Computed values

Formula	Symmetry	Method	Remark	Magnetic moment per formula unit [μB]
NiPbNa2O4	P2/m, #10	r2SCAN+U	-	0.00
TiSrTeO6	P312, #149	r2SCAN	-	0.00
CdI2-type FeBr2	P-3m1, #164	LDA (VWN)	other calculations of this phase find no net moment	4.00
RuFeO4	P2_1/c, #14	r2SCAN+U	-	0.00
PaNdN2Se	Pnnm, #58	r2SCAN	4f moments left out	0.00
SnNaP	R3m, #160	r2SCAN+rVV10	-	0.00
U3P3S	R3c	r2SCAN	-	7.0
NiAs-type CrSb	-	PBE	other calculations of this phase find no net moment	2.62
Sn7Cu3Ni4	P3m1, #156	PBEsol	-	0.25
Hf3Lu8Se18	Cm, #8	r2SCAN+D4	-	0.00
CaSiTeO6	P312, #149	HSE06	-	0.00
ScMg3S4	I4/mmm, #139	r2SCAN	-	0.00
GaMn4KSe2	P4/mmm, #123	r2SCAN	-	0.00
SrCaMoO5	I4/mmm	r2SCAN	-	0.00
C14H14NiO16	P-1, #2	r2SCAN+rVV10	another spin order may be lower	2.00
MnRu5Si4	P4/mmm	mBEEF	not the ground state	3.81
Ca3Sb	P63/m	r2SCAN	-	1.78
MnBe12	I4/mmm, #139	PBEsol	-	1.24
C15 Ir2Sc	Fd-3m, #227	r2SCAN	-	0.00
Au4Ba2H	P-6m2, #187	r2SCAN	-	0.00
K6O5	C2/m, #12	PBE	-	0.00
MnHfS2	P63/mmc	r2SCAN	-	0.00
Li5AsO	Pna2_1, #33	r2SCAN+rVV10	-	0.00
SrV3O8	C2/c	r2SCAN+U	the magnetic order is undecided	1.00